{"compound": "TiTe2", "space_group": "P63mc", "system": "sheet, 1 layer", "method": "PBEsol+DMFT", "Sommerfeld coefficient γ [mJ/(mol K²)]": 4.533}
{"compound": "FeRh9Ga2", "space_group": "P4/mmm", "method": "r2SCAN", "energy above the hull (EAH) [meV atom⁻¹]": 76, "atomisation energy per atom [eV per atom]": 5.17, "DOS at the Fermi level [per eV per atom]": 0.92, "unrenormalized Sommerfeld coefficient γ_0 [mJ/(mol K²)]": 25.9, "theoretical density [g/cm^3]": 11.36}
{"compound": "In3 Ir1 Ti12", "space_group": "P4/mmm, #123", "method": "r2SCAN", "energy above the hull (EAH) [meV atom⁻¹]": 34, "atomisation energy per atom [eV per atom]": 4.68, "DOS at the Fermi level [per eV per atom]": 0.76, "unrenormalized Sommerfeld coefficient γ_0 [mJ/(mol K²)]": 28.8, "theoretical density [g/cm^3]": 6.43, "E_form (SOC) [eV per atom]": -0.271}
{"compound": "Gd2MgO4", "space_group": "Pnma", "method": "harmonic phonons (r2SCAN, with PBEsol's Born charges)", "edge wavenumber ratio ν_high/ν_low for the first gap in the r2SCAN lattice vibration spectrum (1 in the absence of a gap)": 1.02, "zero-point energy (r2SCAN) [meV atom⁻¹]": 56.4, "r2SCAN phonon entropy S_ph(298 K) [J/(mol K)]": 155.4, "constant-volume heat capacity at 298 K (r2SCAN, harmonic approximation) [J/(mol K)]": 142.8}
{"compound": "Ti2VPd", "space_group": "Ama2", "method": "r2SCAN", "energy above the hull (EAH) [meV atom⁻¹]": 53, "atomisation energy per atom [eV per atom]": 4.83, "DOS at the Fermi level [per eV per atom]": 1.01, "unrenormalized Sommerfeld coefficient γ_0 [mJ/(mol K²)]": 9.48, "theoretical density [g/cm^3]": 6.82}
{"compound": "O1 P1 Rh1 Y1", "space_group": "P4/nmm, #129", "method": "PBEsol+DMFT", "Sommerfeld coefficient γ [mJ/(mol K²)]": 6.884}
{"compound": "Fe2 Ni3", "space_group": "Fdd2, #43", "method": "r2SCAN", "energy above the hull (EAH) [meV atom⁻¹]": 95, "atomisation energy per atom [eV per atom]": 4.68, "DOS at the Fermi level [per eV per atom]": 0.60, "unrenormalized Sommerfeld coefficient γ_0 [mJ/(mol K²)]": 7.15, "theoretical density [g/cm^3]": 8.52}
{"compound": "SnMo3SiN5", "space_group": "P-1", "method": "PET-MAD, harmonic, on a structure that the potential relaxed and DFT didn't", "ω_upper/ω_lower of the lowest phonon gap (MLIP, 1 if none)": 1.04, "MLIP zero-point energy E_ZPE [meV atom⁻¹]": 76.6, "vibrational entropy at 298 K by a learned potential [J/(mol K)]": 177}
{"compound": "Cu3 La2 Zn2", "space_group": "Cmcm, #63", "method": "r2SCAN", "energy above the hull (EAH) [meV atom⁻¹]": 33, "atomisation energy per atom [eV per atom]": 3.45, "DOS at the Fermi level [per eV per atom]": 0.64, "unrenormalized Sommerfeld coefficient γ_0 [mJ/(mol K²)]": 10.57, "theoretical density [g/cm^3]": 7.18}
{"compound": "Ga1 N2 Zn1 Zr4", "space_group": "P6̄m2, #187", "method": "r2SCAN", "energy above the hull (EAH) [meV atom⁻¹]": 96, "atomisation energy per atom [eV per atom]": 5.75, "DOS at the Fermi level [per eV per atom]": 0.35, "unrenormalized Sommerfeld coefficient γ_0 [mJ/(mol K²)]": 6.48, "theoretical density [g/cm^3]": 6.77}
{"compound": "Ge1 Mn1 Sr1", "space_group": "P4/nmm, #129", "method": "r2SCAN+rVV10", "vibrational entropy at 50 K [J/(mol K)]": 11.4, "vibrational entropy at 100 K [J/(mol K)]": 39.3, "vibrational entropy at 200 K [J/(mol K)]": 82.2, "vibrational entropy at 298 K [J/(mol K)]": 110.4, "vibrational entropy at 600 K [J/(mol K)]": 161.4, "vibrational entropy at 1000 K [J/(mol K)]": 199.5}
{"compound": "B2 Ni3 Sc1", "space_group": "P6/mmm, #191", "method": "PBEsol+DMFT", "Sommerfeld coefficient γ [mJ/(mol K²)]": 11.472}
{"compound": "non-crystalline SiAlSrBOx (Si:Al:Sr:B = 58:24:11:7)", "method": "r2SCAN+rVV10", "remark": "a learned potential made the glass", "vibrational contribution to the entropy at 300 K [k_B per atom]": 1.84, "ZPVE [meV atom⁻¹]": 98.7}
{"compound": "CsCl-type RhIn", "space_group": "Pm3̄m, #221", "method": "PBEsol", "average linear CTE at 300 K [ppm/K]": 11.28, "Gruneisen gamma at 300 K": 2.381, "Cp (300 K) [J/(mol K)]": 49.82, "S(298.15 K) [J/(mol K)]": 74.46}
{"compound": "Cd1 Na2 Pb1", "space_group": "F4̄3m, #216", "method": "PBEsol", "lowest optical phonon frequency at Γ (imaginary shown as negative) [1/cm]": 81.58, "average linear CTE at 300 K [ppm/K]": 35.06, "Gruneisen gamma at 300 K": 1.795, "Cp (300 K) [J/(mol K)]": 103.44, "S(298.15 K) [J/(mol K)]": 186.88}
{"compound": "zircon-type ScVO₄", "space_group": "I4₁/amd, #141", "system": "element: V", "method": "harmonic phonons in HSE06 (as a correction to r2SCAN's)", "upper edge divided by lower edge of the lowest-frequency gap in the HSE06 phonon spectrum (set to 1 without a gap)": 1.49, "HSE06 zero-point energy [meV atom⁻¹]": 75.4, "S_vib (298 K, HSE06) [J/(mol K)]": 109.8, "HSE06 harmonic constant-volume heat capacity C_V at 298 K [J/(mol K)]": 108.6, "V phonon band center from HSE06 [1/cm]": 438, "HSE06-calculated mean force constant of the vanadium sublattice [N/m]": 849}
{"compound": "Al5 La3 Ni1", "space_group": "P6̄2m, #189", "method": "PBEsol+DMFT", "Sommerfeld coefficient γ [mJ/(mol K²)]": 10.278}
{"compound": "Co1 Fe1 Si1 W1", "space_group": "F4̄3m, #216", "method": "PBEsol+DMFT", "Sommerfeld coefficient γ [mJ/(mol K²)]": 45.80}
{"compound": "Al1 Ga2 Ni3", "space_group": "P4/mmm, #123", "method": "r2SCAN", "energy above the hull (EAH) [meV atom⁻¹]": 24, "atomisation energy per atom [eV per atom]": 4.34, "DOS at the Fermi level [per eV per atom]": 0.41, "unrenormalized Sommerfeld coefficient γ_0 [mJ/(mol K²)]": 5.82, "theoretical density [g/cm^3]": 8.00}
{"compound": "Ba3 In2 O5 Te1", "space_group": "P4/mmm, #123", "method": "a learned potential, harmonic, at constant volume, without any electrons' part, on a structure that the potential relaxed and DFT didn't", "harmonic heat capacity at 298 K by a learned potential [J/(mol K)]": 241}
{"compound": "MnP-type MoAs", "method": "PBEsol+DMFT", "Sommerfeld coefficient γ [mJ/(mol K²)]": 2.930}
{"compound": "Hf1 Nb1 O6 Pb2", "space_group": "Fm3̄m, #225", "method": "PBEsol+DMFT", "Sommerfeld coefficient γ [mJ/(mol K²)]": 17.36}
{"compound": "Cr2 Li2 N8 O1 Sr6", "space_group": "P1̄, #2", "method": "r2SCAN", "vibrational entropy at 50 K [J/(mol K)]": 34, "vibrational entropy at 100 K [J/(mol K)]": 116, "vibrational entropy at 200 K [J/(mol K)]": 279, "vibrational entropy at 298 K [J/(mol K)]": 412, "vibrational entropy at 600 K [J/(mol K)]": 699, "vibrational entropy at 1000 K [J/(mol K)]": 929}
{"compound": "Mn1 O4 Sn1", "space_group": "I4̄m2, #119", "method": "r2SCAN+U", "molar heat capacity at constant volume at 50 K [J/(mol K)]": 13.2, "molar heat capacity at constant volume at 100 K [J/(mol K)]": 42.0, "molar heat capacity at constant volume at 200 K [J/(mol K)]": 85.8, "molar heat capacity at constant volume at 298 K [J/(mol K)]": 110.4, "molar heat capacity at constant volume at 600 K [J/(mol K)]": 137.4, "molar heat capacity at constant volume at 1000 K [J/(mol K)]": 144.6}
{"compound": "Ge3 La2", "space_group": "P1̄, #2", "method": "r2SCAN", "energy above the hull (EAH) [meV atom⁻¹]": 14, "atomisation energy per atom [eV per atom]": 4.76, "DOS at the Fermi level [per eV per atom]": 0.43, "unrenormalized Sommerfeld coefficient γ_0 [mJ/(mol K²)]": 5.10, "theoretical density [g/cm^3]": 6.53}
{"compound": "TiPt2Al", "space_group": "Fm-3m", "method": "PBEsol+DMFT", "Sommerfeld coefficient γ [mJ/(mol K²)]": 8.112}
{"compound": "V4AgAuS8", "space_group": "Cm", "method": "PBEsol+DMFT", "Sommerfeld coefficient γ [mJ/(mol K²)]": 37.18}
{"compound": "In1 Ni9 Zr2", "space_group": "P4/mmm, #123", "method": "r2SCAN", "energy above the hull (EAH) [meV atom⁻¹]": 42, "atomisation energy per atom [eV per atom]": 4.94, "DOS at the Fermi level [per eV per atom]": 0.47, "unrenormalized Sommerfeld coefficient γ_0 [mJ/(mol K²)]": 13.3, "theoretical density [g/cm^3]": 8.97}
{"compound": "Br6 Cs1 K1 Mo1", "space_group": "F4̄3m, #216", "method": "PBEsol+DMFT", "Sommerfeld coefficient γ [mJ/(mol K²)]": 127.53}
{"compound": "Co6 Si6 Ti1", "space_group": "P6/mmm, #191", "method": "r2SCAN", "energy above the hull (EAH) [meV atom⁻¹]": 102, "atomisation energy per atom [eV per atom]": 5.14, "DOS at the Fermi level [per eV per atom]": 0.31, "unrenormalized Sommerfeld coefficient γ_0 [mJ/(mol K²)]": 9.6, "theoretical density [g/cm^3]": 6.36}
{"compound": "Ge4 La1 Rh2 Y1", "space_group": "Immm, #71", "method": "r2SCAN", "energy above the hull (EAH) [meV atom⁻¹]": 0.0, "atomisation energy per atom [eV per atom]": 5.23, "DOS at the Fermi level [per eV per atom]": 0.32, "unrenormalized Sommerfeld coefficient γ_0 [mJ/(mol K²)]": 6.00, "theoretical density [g/cm^3]": 7.68}
{"compound": "AgAl(s)", "method": "r2SCAN", "volumetric change from elements to compound [%]": -0.383, "formation enthalpy [kJ/mol]": -4.62, "energy relative to the lowest-energy decomposition products [kJ/mol]": -4.6}